{"compound": "Li3BrCl2", "space_group": "Fdd2", "method": "r2SCAN meta-GGA", "electric field gradient (EFG) Vzz at bromine nuclei [×10²¹ V/m²]": -0.87, "Br quadrupolar asymmetry parameter ηQ": 0.20, "absolute value of eQV_zz/h at the bromine nucleus [MHz]": 6.52, "highest pure quadrupole resonance frequency of bromine [MHz]": 3.28}
{"compound": "YVF6", "space_group": "Fm-3m", "method": "r2SCAN+U", "electric field gradient (EFG) Vzz at yttrium nuclei [×10²¹ V/m²]": 0.137, "Y quadrupolar asymmetry parameter ηQ": 0.00, "electric field gradient (EFG) Vzz at vanadium nuclei [×10²¹ V/m²]": 8.49, "V quadrupolar asymmetry parameter ηQ": 0.00, "absolute value of eQV_zz/h at the vanadium nucleus [MHz]": 10.7, "highest pure quadrupole resonance frequency of vanadium [MHz]": 2.29}
{"compound": "SrIrPdGaSn", "space_group": "P4/nmm", "method": "r2SCAN meta-GGA", "electric field gradient (EFG) Vzz at strontium nuclei [×10²¹ V/m²]": 0.06, "Sr quadrupolar asymmetry parameter ηQ": 0.00, "electric field gradient (EFG) Vzz at palladium nuclei [×10²¹ V/m²]": -3.02, "Pd quadrupolar asymmetry parameter ηQ": 0.00}
{"compound": "Sc2ZrTiO", "space_group": "P4/mmm", "method": "r2SCAN meta-GGA", "electric field gradient (EFG) Vzz at scandium nuclei [×10²¹ V/m²]": 2.26, "Sc quadrupolar asymmetry parameter ηQ": 0.70, "absolute value of eQV_zz/h at the scandium nucleus [MHz]": 12.0, "highest pure quadrupole resonance frequency of scandium [MHz]": 2.44, "electric field gradient (EFG) Vzz at zirconium nuclei [×10²¹ V/m²]": -2.16, "Zr quadrupolar asymmetry parameter ηQ": 0.00}
{"compound": "LaPd2Cu", "space_group": "Pnma", "method": "r2SCAN meta-GGA", "electric field gradient (EFG) Vzz at lanthanum nuclei [×10²¹ V/m²]": -6.84, "La quadrupolar asymmetry parameter ηQ": 0.02, "absolute value of eQV_zz/h at the lanthanum nucleus [MHz]": 34.1, "highest pure quadrupole resonance frequency of lanthanum [MHz]": 7.30, "electric field gradient (EFG) Vzz at palladium nuclei [×10²¹ V/m²]": 9.62, "Pd quadrupolar asymmetry parameter ηQ": 1}
{"compound": "U3Pd3Sb4", "space_group": "I-43d", "method": "r2SCAN meta-GGA", "electric field gradient (EFG) Vzz at antimony nuclei [×10²¹ V/m²]": -14.3, "Sb quadrupolar asymmetry parameter ηQ": 0.15, "absolute value of eQV_zz/h at the antimony nucleus [MHz]": 188, "highest pure quadrupole resonance frequency of antimony [MHz]": 56.1}
{"compound": "Ba2BiV3O11", "space_group": "P21/c", "method": "r2SCAN meta-GGA", "electric field gradient (EFG) Vzz at bismuth nuclei [×10²¹ V/m²]": -15.1, "Bi quadrupolar asymmetry parameter ηQ": 0.58, "absolute value of eQV_zz/h at the bismuth nucleus [MHz]": 154, "highest pure quadrupole resonance frequency of bismuth [MHz]": 24.9}
{"compound": "ordered Na0.625Li0.375Br", "space_group": "R-3m", "method": "r2SCAN meta-GGA", "electric field gradient (EFG) Vzz at lithium nuclei [×10²¹ V/m²]": 0.011, "Li quadrupolar asymmetry parameter ηQ": 0.82, "absolute value of eQV_zz/h at the lithium nucleus [MHz]": 0.011, "highest pure quadrupole resonance frequency of lithium [MHz]": 0.006}